Simulation summary

* HfN2Zr5 in C2, No. 5: DFT (r2SCAN) unit cell volume 290.5 Å³, number of formula units Z 2